Simulation summary

## Al$_{4}$CON$_{2}$ (No. 121)
a thermal average over PBEsol's bands (fitted to HSE06's) results
n-type conductivity effective mass from HSE06 bands: 0.403 mₑ